Compound & Symmetry & Functional & Remark & Magnetic moment [μB per formula unit] \\
\hline
Fe$_3$CoPtNi & #38 & AM05 & another spin order may be lower & 10.17 \\
ThNi$_3$ & #51 & r2SCAN+rVV10 & - & 0.00 \\